{"compound": "Sr4HgCdSn2", "space_group": "R-3m, No. 166", "method": "r2SCAN meta-GGA", "unit cell volume (hexagonal axes) [Å³]": 787.9, "number of formula units Z": 3}
{"compound": "Ca2ZnO3", "space_group": "Immm", "method": "r2SCAN meta-GGA", "volume of the unit cell (Z = 2) [Å³]": 149.6, "volume per atom [Å³]": 12.46}
{"compound": "MoSi", "space_group": "P-6m2, No. 187", "method": "GGA-PBEsol", "unit cell volume (2 atoms) [Å³]": 29.08}
{"compound": "CuPt-ordered GaP0.5As0.5", "space_group": "R3m, No. 160", "method": "rSCAN", "unit-cell volume (hexagonal axes) [Å³]": 260.4, "number of atoms in the cell": 12}
{"compound": "YScHf2Ag2", "space_group": "P-1, No. 2", "method": "PET-MAD-S 1.6 (machine-learned potential)", "unit cell volume [Å³]": 264.2, "number of formula units Z": 2}
{"compound": "ZnHgWO4", "space_group": "Cc, No. 9", "method": "HSE06 hybrid DFT", "unit cell volume (Z = 4) [Å³]": 425.2}
{"compound": "Ge3Si3C", "space_group": "Cm, No. 8", "method": "GGA-PBEsol", "unit cell volume (Z = 4) [Å³]": 504.4}
{"compound": "Ca2ZnBi2", "space_group": "Ibam", "method": "PET-OMat-S (machine-learned potential)", "unit cell volume [Å³]": 614.1, "number of atoms in the cell": 20}
{"compound": "In2Al6N4Sb3As", "space_group": "Cm, No. 8", "method": "GGA-PBEsol", "cell volume V [Å³]": 635.7, "number of atoms in the cell": 32}
{"compound": "KP3I4", "space_group": "P21/c", "method": "r2SCAN+rVV10", "volume of the unit cell [Å³]": 1133, "number of atoms in the cell": 32, "volume per atom [Å³]": 35.41}
{"compound": "CrWO4", "space_group": "P-421m", "method": "HSE06 hybrid DFT", "unit cell volume (24 atoms) [Å³]": 251.0}
{"compound": "Ba3SrSnS5", "space_group": "Cm", "method": "GGA-PBEsol", "conventional cell volume [Å³]": 590.4, "number of atoms in the cell": 20, "volume per atom [Å³]": 29.52}